Calculated properties

formula & space group & case & theory & electron mean free path at 300 K [nm] \\
\hline
CsCl-type MgRh & Pm-3m & - & PBEsol & 15.68 \\
rock-salt lanthanum monotelluride & Fm-3m & at 1.5 GPa & PBEsol & 6.387 \\
fcc calcium & - & sheared by +4.5% between the [001] and [110] axes & PBEsol & 18.39 \\